Calculated properties

| Formula | Space group | Functional | Result | observed |
|---|---|---|---|---|
| NbCr4Al | F-43m | r2SCAN | rigidity modulus 99.6 GPa; Young modulus 260 GPa; Poisson ratio 0.31; crystal density 6.91 g/cm^3; bulk modulus (K) 223 GPa; universal elastic anisotropy (A_U) 0.07 | - |
| K2MnO4 | Pnma | r²SCAN+U | rigidity modulus 14 GPa; Young modulus 36 GPa | - |
| In3TaO6 | P312 | r2SCAN | rigidity modulus 32 GPa; Young modulus 86 GPa | - |
| Bi3InSe6 | P21/m | r²SCAN+rVV10 | rigidity modulus 19 GPa; Young modulus 48 GPa | - |
| Y4Ge2N | I4/mmm | r2SCAN | rigidity modulus 53 GPa; Young modulus 132 GPa | - |
| Ca2CoGa2 | C2/m | r2SCAN | rigidity modulus 28.8 GPa; Young modulus 71.3 GPa; Poisson ratio 0.24; crystal density 4.25 g/cm^3; bulk modulus (K) 42.6 GPa; universal elastic anisotropy (A_U) 1.0 | - |
| ScRhIr2B | P4/mmm | r2SCAN | rigidity modulus 122 GPa; Young modulus 314 GPa; Poisson ratio 0.28; crystal density 13 g/cm^3; bulk modulus (K) 242 GPa; universal elastic anisotropy (A_U) 0.53 | - |
| BeP2 | P21/c | r2SCAN | rigidity modulus 67.9 GPa; Young modulus 162 GPa; Poisson ratio 0.19; crystal density 2.42 g/cm^3; bulk modulus (K) 86.8 GPa; universal elastic anisotropy (A_U) 0.16 | BeP2 (phase not stated): density = 2.49 g/cm³ |
| Sc4BS3 | Cmmm | r2SCAN | rigidity modulus 75.4 GPa; Young modulus 182 GPa; Poisson ratio 0.21; crystal density 3.47 g/cm^3; bulk modulus (K) 104 GPa; universal elastic anisotropy (A_U) 0.15 | - |
| Ti4C3O | Cmmm | r2SCAN | rigidity modulus 189 GPa; Young modulus 455 GPa; Poisson ratio 0.21; crystal density 5.05 g/cm^3; bulk modulus (K) 257 GPa; universal elastic anisotropy (A_U) 0.01 | - |
| C14 MgCo2 | P63/mmc | r2SCAN | rigidity modulus 54.6 GPa; Young modulus 143 GPa; Poisson ratio 0.31; crystal density 5.97 g/cm^3; bulk modulus (K) 123 GPa; universal elastic anisotropy (A_U) 0.20 | - |
| La2HfIn9 | P4/mmm | r2SCAN | rigidity modulus 29.2 GPa; Young modulus 75.7 GPa; Poisson ratio 0.29; crystal density 8.12 g/cm^3; bulk modulus (K) 61.4 GPa; universal elastic anisotropy (A_U) 0.04 | - |
| Chevrel-phase Mo3Te4 | - | r²SCAN+rVV10 | rigidity modulus 16 GPa; Young modulus 42 GPa | - |
| AgHg2AlTe4 | I-42m | r²SCAN+rVV10 | rigidity modulus 14.9 GPa; Young modulus 40.3 GPa; Poisson ratio 0.35; crystal density 6.70 g/cm^3; bulk modulus (K) 46.2 GPa; universal elastic anisotropy (A_U) 0.98 | - |
| La6MgIn5 | Cmmm | r2SCAN | rigidity modulus 23.7 GPa; Young modulus 61.2 GPa; Poisson ratio 0.29; crystal density 6.37 g/cm^3; bulk modulus (K) 48.5 GPa; universal elastic anisotropy (A_U) 2.4 | - |
| InGa5Al | P4/mmm | r2SCAN | rigidity modulus 10.0 GPa; Young modulus 28.3 GPa; Poisson ratio 0.41; crystal density 5.95 g/cm^3; bulk modulus (K) 52.8 GPa; universal elastic anisotropy (A_U) 0.85 | - |